Computed values

compound & space group & theory & result \\
\hline
Sb4Se3STe2 & Pm & r²SCAN+D4 & volume of the conventional unit cell 285.9 Å³; number of formula units Z 1 \\
rhombohedral Sc3S2 & R-3m, No. 166 & r2SCAN meta-GGA & volume of the conventional unit cell (hexagonal axes, Z = 3) 293.2 Å³ \\
rhombohedral Au4BaK2 & R-3m, No. 166 & r²SCAN+rVV10 & volume of the conventional unit cell (hexagonal axes, 21 atoms) 730.8 Å³ \\
tetragonal MgCu2I4 & I-42m, No. 121 & MACE-MPA-0 (machine-learned potential) & volume of the conventional unit cell 479.4 Å³; number of atoms in the cell 14 \\
monoclinic CdBe5O6 & Cm, No. 8 & MACE-MPA-0 (machine-learned potential) & volume of the conventional unit cell 214.7 Å³; number of formula units Z 2 \\
cubic Pt7Ge & Fm-3m, No. 225 & DFT (PBEsol) & volume of the conventional unit cell (Z = 4) 481.0 Å³ \\
tetragonal CuRh2ScB & P4/mmm, No. 123 & r2SCAN meta-GGA & volume of the conventional unit cell (Z = 1) 67.06 Å³; volume per atom 13.41 Å³ \\
orthorhombic Ni5Sc6Ge & Cmmm, No. 65 & r2SCAN meta-GGA & volume of the conventional unit cell 386.4 Å³; number of atoms in the cell 24 \\
monoclinic PClO3 & P21, No. 4 & r²SCAN+rVV10 & volume of the conventional unit cell 154.0 Å³; number of formula units Z 2 \\
tetragonal Ni4CoSi10 & I4/m, No. 87 & SevenNet-l3i5 (machine-learned potential) & volume of the conventional unit cell (30 atoms) 395.7 Å³ \\
monoclinic Y2La4O9 & C2/m, No. 12 & r2SCAN meta-GGA & volume of the conventional unit cell 477.3 Å³; number of formula units Z 2; volume per atom 15.91 Å³ \\
Pd & I4/mmm & SevenNet-l3i5 (machine-learned potential) & volume of the conventional unit cell 31.35 Å³; number of atoms in the cell 2 \\